Computed values

chalcopyrite CuAlSe2 [I-42d] / SCAN / unit cell volume 343.4 Å³ / number of formula units Z 4
SrCO3 [Imm2] / HSE06 / unit cell volume 138.8 Å³ / number of formula units Z 2
KBaPb6 [Fm-3m] / r2SCAN+rVV10 / unit cell volume (32 atoms) 1018 Å³ / volume per atom 31.80 Å³
Bi2O2Se [I4/mmm] / PET-OMat-S (machine-learned potential) / unit cell volume (Z = 2) 190.7 Å³
Ca2PCl [R-3m] / r2SCAN / unit cell volume (hexagonal axes, Z = 3) 304.8 Å³
MgCdHg4O6 [P3m1] / revPBE / unit cell volume (Z = 1) 210.8 Å³
Ca4AgAu2Bi [R-3m] / PET-OMat-S (machine-learned potential) / unit cell volume (hexagonal axes, Z = 3) 641.1 Å³ / volume per atom 26.71 Å³
Y2TaNbSi2 [P-4m2] / r2SCAN / unit cell volume 124.7 Å³ / number of atoms in the cell 6
LuWO4 [P-1] / HSE06 / unit cell volume (12 atoms) 148.9 Å³ / volume per atom 12.41 Å³
Li2GdAu4 [I4/mmm] / PBEsol / unit cell volume (14 atoms) 251.6 Å³
Y3Ni2AgAl3 [P-62m] / r2SCAN / unit cell volume (Z = 1) 172.1 Å³
SnPt2Se6 [C2/m] / r2SCAN+rVV10 / unit cell volume (Z = 2) 424.0 Å³
Sr3CaN2Cl2 [Cm] / r2SCAN / unit cell volume (16 atoms) 352.3 Å³ / volume per atom 22.02 Å³
KZn2As2 [I4/mmm] / rev-vdW-DF2 / unit cell volume 229.8 Å³ / number of formula units Z 2 / volume per atom 22.98 Å³
LiNbO2S [Cc] / PBEsol / unit cell volume 264.1 Å³ / number of formula units Z 4 / volume per atom 13.21 Å³
AsTe2 [C2/m] / r2SCAN / unit cell volume 356.5 Å³ / number of formula units Z 4
Ba4AgIn2 [I4/mmm] / r2SCAN / unit cell volume 592.6 Å³ / number of formula units Z 2
C5H11Cl2O3V [P-1] / r2SCAN+rVV10 / unit cell volume (44 atoms) 429.4 Å³
Tl2MnBr4Cl2 [I4/mmm] / LDA / unit cell volume (Z = 2) 448.6 Å³ / volume per atom 24.92 Å³
Mg2RhPdIn2 [P-4m2] / r2SCAN / unit cell volume (Z = 1) 124.0 Å³ / volume per atom 20.67 Å³
RuCoPd2Si8 [P4mm] / PBEsol / unit cell volume (Z = 1) 175.6 Å³ / volume per atom 14.63 Å³
CsRbMg2P2 [P4mm] / vdW-DF3-opt2 / unit cell volume 163.9 Å³ / number of formula units Z 1
Cu3HfO4 [C2/m] / r2SCAN+U / unit cell volume 207.7 Å³ / number of formula units Z 2
RbTcF6 [Fm-3m] / PET-OMat-S (machine-learned potential) / unit cell volume 835.1 Å³ / number of atoms in the cell 32